Formula, Space group, Method, Result
NbRuIr, P63/mmc, MS-PBEl, unit-cell volume 91.17 Å³; number of formula units Z 2
Pt2Cu, I41/amd, MACE-MPA-0 (machine-learned potential), unit cell volume 197.6 Å³; number of formula units Z 4
Pt, Fm-3m, GGA-PBEsol, unit cell volume 60.06 Å³; number of atoms in the cell 4
Pb3Cd3S2Se4, P-3m1, OFR2, unit cell volume (Z = 1) 293.9 Å³
MoTc2, P-3m1, r2SCAN+rVV10, volume of the conventional unit cell 44.10 Å³; number of formula units Z 1
V5Ru3, P4/mmm, HSE, volume of the conventional unit cell (Z = 1) 104.2 Å³; volume per atom 13.02 Å³
Hf3SnS7Se, P3m1, rev-vdW-DF2, cell volume V 270.8 Å³; number of atoms in the cell 12
MgCdZnSe3, Cm, LDA, cell volume 296.4 Å³; number of formula units Z 2
B2 VRu, -, GGA-PBEsol, conventional cell volume (2 atoms) 26.17 Å³
Fe5Co2Ni5, C2/m, EAM (force field), volume of the conventional unit cell (24 atoms) 270.2 Å³
ScGa4N5, I-4m2, MS-PBEl, unit cell volume 243.4 Å³; number of atoms in the cell 20; volume per atom 12.17 Å³
V6Cr2Mo3In, Immm, SevenNet-l3i5 (machine-learned potential), conventional cell volume 344.6 Å³; number of formula units Z 2
Al3SbAs2, I-4m2, PBEsol+D3, unit-cell volume (12 atoms) 299.4 Å³; volume per atom 24.95 Å³
InMo, Pm-3m, r²SCAN, volume of the conventional unit cell (2 atoms) 35.63 Å³; volume per atom 17.81 Å³
BaYB2O6, R-3, WC, volume of the unit cell (hexagonal axes) 424.5 Å³; number of atoms in the cell 30
LaBiCu2O2Te2, P4mm, HSE, unit cell volume 160.4 Å³; number of atoms in the cell 8; volume per atom 20.04 Å³